Computed values

Formula; Space group; Method; Result
barium cobalt silver nitride (Ba2CoAgN); P4/mmm; BEEF-vdW; "cell volume V 122.9 Å³; number of atoms in the cell 5"
cesium mercury iodide (Cs2Hg3I8); Cm; LAK; "unit cell volume 1258 Å³; number of formula units Z 2"
potassium chromium iridium phosphide (K2CrIr3P4); C222; DFT (r2SCAN); volume of the unit cell (Z = 2) 407.8 Å³
In2SeS; P-6m2; PET-OMat-S+D3(BJ) (machine-learned potential); "cell volume V 222.9 Å³; number of formula units Z 2"
scandium indium yttrium nitride (ScIn2YN4); C2/m; MS0; "unit-cell volume 205.7 Å³; number of formula units Z 2"
Ra2ZrTiO6; Fm-3m; r²SCAN+D3(BJ); cell volume V (40 atoms) 563.9 Å³
M'-type TaTmO4; -; DFT (r2SCAN); "conventional cell volume (12 atoms) 142.0 Å³; volume per atom 11.83 Å³"
cadmium gallium bismuth sulfide (CdGa4Bi4S); R3m; DFT (r2SCAN); "unit-cell volume (hexagonal axes) 921.9 Å³; number of formula units Z 3"
copper cobalt oxide (CuCo3O4); R-3m; r²SCAN+U; cell volume V (hexagonal axes, Z = 3) 263.8 Å³
TlBa2SbO6; I4/m; DFT (LDA); cell volume V (20 atoms) 288.6 Å³
gadolinium cobalt tin antimonide (Gd10CoSnSb4); I422; PBE+U; unit-cell volume (32 atoms) 897.0 Å³
Pt6HfGe4; P-6m2; PET-OMat-S (machine-learned potential); unit cell volume (11 atoms) 184.6 Å³
titanium molybdenum carbide (Ti4MoC5); R-3m; PET-OMat-S (machine-learned potential); conventional cell volume (hexagonal axes, 30 atoms) 306.2 Å³
FeRhPtAl intermetallic; Pmmm; PET-OMat-S (machine-learned potential); "volume of the conventional unit cell 56.03 Å³; number of formula units Z 1; volume per atom 14.01 Å³"
Li3BN2; P4_2/mnm; r²SCANh; "unit-cell volume 110.5 Å³; number of formula units Z 2"
zirconium sulfide (ZrS); P6_3/mmc; r²SCAN+rVV10; "unit-cell volume 70.32 Å³; number of atoms in the cell 4; volume per atom 17.58 Å³"